the WS₂/TiNBr vdW heterojunction was studied in HSE06 with r2SCAN's spin-orbit shift, where its calculated Eg(TiNBr) equals 1.60 eV and its calculated Eg(WS₂) equals 2.04 eV. Within HSE06 with r2SCAN's spin-orbit shift, WSi2N4 on GaGeTe is found to have a calculated Eg(GaGeTe) of 1.58 eV and a calculated Eg(WSi₂N₄) of 2.73 eV. the CdPSe₃/MoSe₂ vdW heterojunction was studied in HSE06 with r2SCAN's spin-orbit shift, where its calculated Eg(MoSe₂) equals 1.795 eV and its calculated Eg(CdPSe₃) equals 2.368 eV. the PtSeTe/MoSSe vdW heterojunction was studied in HSE06 with r2SCAN's spin-orbit shift, where its calculated Eg(MoSSe) equals 1.94 eV and its calculated Eg(PtSeTe) equals 1.13 eV. Within HSE06 with r2SCAN's spin-orbit shift, the HfS₂/PdSe₂ vdW heterojunction is found to have a calculated Eg(PdSe₂) of 2.252 eV and a calculated Eg(HfS₂) of 2.007 eV. BiTeCl on WSeS was studied in HSE06 with r2SCAN's spin-orbit shift, where its calculated Eg(WSeS) equals 1.90 eV and its calculated Eg(BiTeCl) equals 1.54 eV. the antimonene/WS₂ vdW heterojunction was studied in HSE06 with r2SCAN's spin-orbit shift, where its calculated Eg(WS₂) equals 2.04 eV and its calculated Eg(antimonene) equals 1.47 eV. the ZrSeS/PtSe₂ vdW heterojunction was studied in HSE06 with r2SCAN's spin-orbit shift, where its calculated Eg(PtSe₂) equals 1.74 eV and its calculated Eg(ZrSeS) equals 1.38 eV.